DFT results

We ran r²SCAN+rVV10 on Pd$_2$NpSb (#194) (remark: the magnetic order is undecided) and found that its net moment is 3.98 μB/formula unit.
When USc$_3$Tl$_3$Se$_8$ (#166) is calculated with r²SCAN+rVV10, the net magnetic moment is 0.00 μB per formula unit.
When Zr$_2$Rb$_3$I$_7$ (#15) is calculated with DFT-PBEsol, the total magnetic moment is 0.00 μB/formula unit.
When RuCa$_3$ (#62) is calculated with DFT-r2SCAN, the total spin moment is 0.00 μB/formula unit.
When VTaCu$_2$Ag$_2$Cs$_2$Te$_8$ (#1) is calculated with r²SCAN+rVV10, the net moment is 0.00 μB/formula unit.
We ran PW91 on NiPtPdAu (Cm) (remark: another spin order may be lower) and found that its total magnetic moment per formula unit is 1.13 μB.
When 2H-barium nickel trioxide is calculated with DFT-r2SCAN, the magnetic moment is 0.00 μB per formula unit.
We ran DFT-r2SCAN on Al$_3$Fe$_4$ (#139) and found that its total magnetic moment is 0.00 μB per formula unit.
We ran DFT-PBE on Cs2NaTmF6 (Fm-3m) (remark: 4f moments left out) and found that its total magnetic moment is 0.00 μB per formula unit.
We ran DFT-r2SCAN on Pu$_2$AsS (#166) and found that its net moment per formula unit is 0.00 μB.
When Ac3Zn2MnO9 (P-3m1) is calculated with r²SCAN+U, the total magnetic moment per formula unit is 4.00 μB.
When VCaP$_2$O$_7$ (#14) is calculated with r²SCAN+U, the magnetic moment per formula unit is 0.00 μB.
We ran DFT-PBE on Sn$_4$Mn$_6$ScGe$_2$ (#191) (remark: other calculations of this phase find no net moment) and found that its magnetic moment is 12.06 μB per formula unit.
When NiMg$_2$S$_2$O$_2$ (#65) is calculated with PBEsol+SOC (remark: another spin order may be lower), the total spin moment per formula unit is 0.65 μB.
When MgAlH4(BH4) (P2) is calculated with r²SCAN+rVV10, the total magnetic moment is 0.00 μB/formula unit.
We ran DFT-PBE on Ga$_3$Ir$_2$Sc$_2$Lu (#156) and found that its total spin moment is 0.00 μB/formula unit.
We ran DFT-PBEsol on Mo2CrRhN (P4/mmm) (remark: another spin order may be lower) and found that its total spin moment is 0.63 μB per formula unit.
We ran DFT-PBE on iron hemiboride (#70) and found that its total spin moment is 3.59 μB/formula unit.
When tin monophosphide (#107) is calculated with r²SCAN+rVV10, the net magnetic moment is 0.00 μB per formula unit.
We ran r²SCAN+D4 on BiRhTe (P3m1) and found that its magnetic moment per formula unit is 0.00 μB.
We ran DFT-r2SCAN on SnTaY (#129) and found that its magnetic moment is 0.60 μB/formula unit.
We ran DFT-PBEsol on CrCuRbTe$_2$ (#119) (remark: another spin order may be lower) and found that its magnetic moment per formula unit is 4.0 μB.
We ran rSCAN on spinel CoCr2O4 (Fd-3m) and found that its total spin moment is 3.00 μB/formula unit.
When Sn$_4$RhCd$_3$Cu$_8$Te$_8$Se$_8$ (#44) is calculated with r²SCAN+rVV10, the total magnetic moment is 0.00 μB per formula unit.
When Rb3Eu(PO4)2 (P-3m1) is calculated with DFT-r2SCAN, the net moment per formula unit is 6.00 μB.
We ran r²SCAN+rVV10 on TaAgSb$_2$Te$_6$ (#164) (remark: the magnetic order is undecided) and found that its magnetic moment is 0.94 μB/formula unit.
We ran r²SCAN+rVV10 on NbAgRbCsS$_4$ (#15) and found that its total magnetic moment per formula unit is 0.00 μB.
We ran r²SCAN+rVV10 on Tc$_2$MoCs$_2$As$_3$ (#38) and found that its total magnetic moment is 0.00 μB per formula unit.
We ran BEEF-vdW on TiCsTe$_2$ (#15) and found that its magnetic moment is 1.0 μB/formula unit.
When Ru$_5$MgSr$_{18}$Na$_6$O$_{36}$ (#147) is calculated with DFT-r2SCAN (remark: the magnetic order is undecided), the magnetic moment is 12.00 μB/formula unit.
When Al$_3$AgGd$_2$ (#25) is calculated with DFT-r2SCAN (remark: the magnetic order is undecided), the total magnetic moment is 14.99 μB/formula unit.
We ran r²SCAN+rVV10 on AlGa$_2$AuAs$_2$Te$_2$ (#115) and found that its net moment is 0.00 μB/formula unit.